Simulation summary

crystal & symmetry & functional & atomic volume [Å3/atom] \\
\hline
CuBe$_2$AlS$_4$ & #82 & DFT (PBE) & 16.5 \\
TiTaAl$_2$ & #139 & DFT (PBE) & 16.4 \\